compound; space group; method; localised surface plasmon Q factor (−ε1/ε2) for 633 nm light; solar-weighted absorptance of an optically thick sample [%]; daylight transmission at 10 nm thickness [%]; hyperbolic bandwidth [eV]; interband ε2 averaged over 800–2500 nm
ordered Zr0.25Ti0.75Se2; R-3m; r2SCAN+rVV10; 0.15; 60; 56; 0.00; 11